Calculated properties

NpBi (Fm-3m) by PBEsol+SOC => net moment 3.60 μB/formula unit
Rb2SiS3 (C2/m) by r2SCAN+rVV10 => magnetic moment 0.00 μB/formula unit
V2Zn4O (R-3m) by r2SCAN => net magnetic moment 0.00 μB per formula unit
SrLaMo (Pbcm) by r2SCAN => magnetic moment 0.30 μB/formula unit